Computed values

We ran PET-OMAD-S+D3(BJ) (machine-learned potential) on Hf$_3$Zr$_2$S$_5$Se$_5$ (space group Cm, No. 8) and found that its volume of the conventional unit cell (30 atoms) is 644.9 Å³ and its volume per atom is 21.50 Å³.

We ran SevenNet-0 (machine-learned potential) on Zn$_4$Se$_2$TeS (space group Amm2, No. 38) and found that its volume of the conventional unit cell is 386.7 Å³ and its number of atoms in the cell is 16.